Calculated properties

crystal  space group  system  theory  remark  result
Sc2ZrMg  Pmmm  -  DFT (PBEsol)  -  lowest zone-center optical phonon frequency (negative if imaginary) 112.6 cm-1; electron-phonon coupling constant λ 0.888; conduction-electron mean free path at 300 K 1.642 nm
HfRhPdZn  F-43m  -  r2SCAN meta-GGA  -  interband ε2 at 0.5 eV 73; interband ε2 at 0.75 eV 19; interband ε2 at 1 eV 27; interband ε2 at 1.25 eV 18; interband ε2 at 1.5 eV 15; interband ε2 at 2 eV 9.0
rhombohedral K4CeY3S8  R-3m  -  r2SCAN+rVV10  -  magnetic moment 0.06 μB per atom
Y3Ge4 (001)/Nb2O5 (100) interface  -  -  r2SCAN+rVV10  -  shortest interatomic distance across the interface 2.15 Å; interface dipole Δ -2.19 eV
orthorhombic Li3AsSe4  Pmn21  -  r2SCAN shifted to the HSE06 gap  -  calculated onset energy in excess of the band gap Eg 0.31 eV; optical absorption edge at 10 μm⁻¹ (direct transitions only) 2.89 eV; coefficient of direct absorption for 589 nm light 0.00 per μm; ideal solar cell efficiency η (thickness L = 0.5 μm, direct absorption) 8.5 %
triclinic MgNiW2O8  P1  -  r2SCAN+U  -  energy above the ground-state hull 52 meV per atom; density 7.08 g/cm3
tetragonal CdSnBi2(110) surface  I-42d  7.1 Å slab  mBEEF  doubtful: it includes the strain energy of another functional's geometry  E_surf 0.37 J/m^2
orthorhombic SrMg2Au3  Cmcm  -  r2SCAN meta-GGA  -  Fermi-level DOS including spin-orbit effects 0.40 per eV per atom